With r²SCAN, we obtain for SrCa5Sn3 in Imm2 a crystallographic density Dx of 3.22 g/cm^3 and an atomisation energy per atom of 3.19 eV atom⁻¹.

With r²SCAN, we obtain for Cs2HfZrTe6 in Fm-3m, no. 225 a crystallographic density Dx of 5.82 g/cm^3, an atomisation energy per atom of 3.65 eV atom⁻¹ and a density of states at the Fermi energy of 0.49 per eV per atom.

With r²SCAN, we obtain for hexagonal BaZrSe3 in P63/mmc, no. 194 a crystallographic density Dx of 5.33 g/cm^3, a formation energy ΔEcp relative to the most competing phases of 69 meV per atom and an atomisation energy per atom of 4.94 eV atom⁻¹.

Calculations on NaPd4P2 in Cmmm, no. 65 with PBEsol yield a crystallographic density Dx of 7.87 g/cm^3 and a density of states at the Fermi energy of 0.37 per eV per atom.